LaSeI in Pmmn by DFT-PBE -> cell volume 279.0 Å³, number of atoms in the cell 6, volume per atom 46.50 Å³
AuCu3 in Pmm2 by PET-OMat-S (machine-learned potential) -> cell volume 54.19 Å³, number of formula units Z 1
cubic perovskite calcium manganite by DFT (LDA) (remark: not the ground state) -> cell volume (Z = 1) 49.89 Å³, volume per atom 9.979 Å³
BaIn in P-1 by DFT-PBEsol -> cell volume 288.9 Å³, number of atoms in the cell 8
HfTiO4 in P21/m by DFT-PBEsol -> cell volume 127.1 Å³, number of atoms in the cell 12, volume per atom 10.59 Å³
B2 TiRu in Pm-3m by BLYP -> cell volume 30.32 Å³, number of formula units Z 1
BaLaZn4 in P6/mmm by DFT-r2SCAN -> cell volume (Z = 1) 152.5 Å³, volume per atom 25.42 Å³
LiSb2Te4 in R-3m by r2SCAN+rVV10 -> cell volume (hexagonal axes) 626.4 Å³, number of atoms in the cell 21, volume per atom 29.83 Å³
In5Cr3O12 in I213 by r2SCAN+U -> cell volume 948.8 Å³, number of formula units Z 4
Mn3Ni3N2 in C2 by DFT-r2SCAN -> cell volume 173.4 Å³, number of formula units Z 2, volume per atom 10.84 Å³
PtAl4 in I4/mmm by DFT-r2SCAN -> cell volume 153.9 Å³, number of formula units Z 2
Cs2RbAgF6 in Fm-3m by WC -> cell volume (Z = 4) 821.8 Å³
BaPb2F5I in P4/nmm by PET-OMat-S+D3(BJ) (machine-learned potential) -> cell volume 368.9 Å³, number of atoms in the cell 18
Cu2GaMnSe4 in Aem2 by CHGNet 0.3.0 (machine-learned potential) (remark: not the ground state) -> cell volume 722.6 Å³, number of atoms in the cell 32
RhPI2 in P3m1 by HSE06+D3(BJ) -> cell volume (4 atoms) 98.14 Å³
Ba5Ta4O15 in P-3m1 by DFT-HSE06 -> cell volume (24 atoms) 344.4 Å³
PbFe2ZrO6 in R3 by PET-OMat-S (machine-learned potential) -> cell volume (hexagonal axes, Z = 3) 374.8 Å³
KInGe2O6 in C2/c by DFT-r2SCAN -> cell volume (Z = 4) 536.8 Å³, volume per atom 13.42 Å³
Lu4Cu4O4SSe3 in P4mm by DFT-PBEsol -> cell volume 240.6 Å³, number of formula units Z 1, volume per atom 15.04 Å³
LuZnScTe4 in C2/m by r2SCAN+rVV10 -> cell volume 855.7 Å³, number of atoms in the cell 28
HfScZn2 in Fm-3m by vdW-DF3-opt1 -> cell volume (16 atoms) 279.4 Å³
Sc6GaN6 in I4/mmm by DFT-r2SCAN -> cell volume 308.1 Å³, number of atoms in the cell 26, volume per atom 11.85 Å³
ZnGaNO in Pmc21 by DFT-r2SCAN -> cell volume (8 atoms) 93.72 Å³
Na2TlNbO4 in I-42m by AM05 -> cell volume 272.1 Å³, number of atoms in the cell 16